{"formula": "Mg8Cu2Ag", "sg": "C2/m", "xc": "r2SCAN", "hull distance [meV per atom]": 64, "cohesive energy [eV/atom]": 2.25, "density of states at the Fermi level [per eV per atom]": 0.29, "γ_band [mJ/(mol K²)]": 7.5, "ρ [g cm⁻³]": 3.45}